First-principles data

Formula, Space group, Functional, Result
Mo4PaO12, I4/mmm, r2SCAN+U, theoretical electronic band gap 0.0 eV
TiGe2O6, C2/c, r2SCAN, shear modulus 54 GPa; Young's modulus (Y) 137 GPa
Ti2CoSi2, P4/mbm, r2SCAN, formation energy -0.7 eV per atom
MgZn3Sb3, R-3, r2SCAN, σ_abs/V for a small spherical nanoparticle in water at λ = 400–700 nm 8.0 μm²/μm³; σ_abs/V for a small spherical nanoparticle in water at λ = 700–1350 nm 7.6 μm²/μm³